Calculated properties

Compound, Space group, Functional, Result
PtPdF6, R-3, DFT (r2SCAN), per-axis rms displacement of Pd atoms from equilibrium at 0 K 0.037 Å; per-axis rms displacement of Pt atoms from equilibrium at 0 K 0.030 Å; per-axis rms displacement of F atoms from equilibrium at 0 K 0.063 Å
Ca2TiO4, Fddd, DFT (r2SCAN), per-axis rms displacement of Ca atoms from equilibrium at 0 K 0.048 Å; per-axis rms displacement of Ti atoms from equilibrium at 0 K 0.040 Å; per-axis rms displacement of O atoms from equilibrium at 0 K 0.061 Å
rubidium tetrathiophosphate (Rb3PS4), Pnma, r2SCAN+rVV10, per-axis rms displacement of Rb atoms from equilibrium at 0 K 0.057 Å; per-axis rms displacement of P atoms from equilibrium at 0 K 0.050 Å; per-axis rms displacement of S atoms from equilibrium at 0 K 0.062 Å
BaGe2As2, P42mc, r2SCAN+rVV10, per-axis rms displacement of Ba atoms from equilibrium at 0 K 0.044 Å; per-axis rms displacement of Ge atoms from equilibrium at 0 K 0.042 Å; per-axis rms displacement of As atoms from equilibrium at 0 K 0.044 Å
CrSbS, P213, DFT (r2SCAN), per-axis rms displacement of Cr atoms from equilibrium at 0 K 0.042 Å; per-axis rms displacement of Sb atoms from equilibrium at 0 K 0.035 Å; per-axis rms displacement of S atoms from equilibrium at 0 K 0.048 Å
HfLiRbS3, Cmcm, DFT (r2SCAN), per-axis rms displacement of Rb atoms from equilibrium at 0 K 0.054 Å; per-axis rms displacement of Li atoms from equilibrium at 0 K 0.081 Å; per-axis rms displacement of Hf atoms from equilibrium at 0 K 0.034 Å; per-axis rms displacement of S atoms from equilibrium at 0 K 0.052 Å
AuKO, I4/mmm, DFT (r2SCAN), per-axis rms displacement of K atoms from equilibrium at 0 K 0.060 Å; per-axis rms displacement of Au atoms from equilibrium at 0 K 0.037 Å; per-axis rms displacement of O atoms from equilibrium at 0 K 0.060 Å
SrMn2Sb2, P-3m1, r2SCAN+rVV10, per-axis rms displacement of Sr atoms from equilibrium at 0 K 0.045 Å; per-axis rms displacement of Mn atoms from equilibrium at 0 K 0.050 Å; per-axis rms displacement of Sb atoms from equilibrium at 0 K 0.039 Å
MgCd2O3, P-3m1, DFT (r2SCAN), per-axis rms displacement of Mg atoms from equilibrium at 0 K 0.052 Å; per-axis rms displacement of Cd atoms from equilibrium at 0 K 0.035 Å; per-axis rms displacement of O atoms from equilibrium at 0 K 0.057 Å
SnCaB2S6, R-3, DFT (r2SCAN), per-axis rms displacement of Ca atoms from equilibrium at 0 K 0.056 Å; per-axis rms displacement of Sn atoms from equilibrium at 0 K 0.039 Å; per-axis rms displacement of B atoms from equilibrium at 0 K 0.061 Å; per-axis rms displacement of S atoms from equilibrium at 0 K 0.058 Å
AuAlS2, R-3m, DFT (r2SCAN), per-axis rms displacement of Au atoms from equilibrium at 0 K 0.040 Å; per-axis rms displacement of Al atoms from equilibrium at 0 K 0.051 Å; per-axis rms displacement of S atoms from equilibrium at 0 K 0.046 Å
GaMn5Se8, F-43m, DFT (r2SCAN), per-axis rms displacement of Mn atoms from equilibrium at 0 K 0.049 Å; per-axis rms displacement of Ga atoms from equilibrium at 0 K 0.045 Å; per-axis rms displacement of Se atoms from equilibrium at 0 K 0.045 Å
Mg2BaSi2, I4/mmm, DFT (r2SCAN), per-axis rms displacement of Ba atoms from equilibrium at 0 K 0.039 Å; per-axis rms displacement of Mg atoms from equilibrium at 0 K 0.059 Å; per-axis rms displacement of Si atoms from equilibrium at 0 K 0.054 Å
CuZn2(AsO4)2, P-1, DFT (r2SCAN), per-axis rms displacement of Cu atoms from equilibrium at 0 K 0.042 Å; per-axis rms displacement of Zn atoms from equilibrium at 0 K 0.044 Å; per-axis rms displacement of As atoms from equilibrium at 0 K 0.035 Å; per-axis rms displacement of O atoms from equilibrium at 0 K 0.058 Å
PdRb2P2, Cmcm, r2SCAN+rVV10, per-axis rms displacement of Rb atoms from equilibrium at 0 K 0.055 Å; per-axis rms displacement of Pd atoms from equilibrium at 0 K 0.044 Å; per-axis rms displacement of P atoms from equilibrium at 0 K 0.058 Å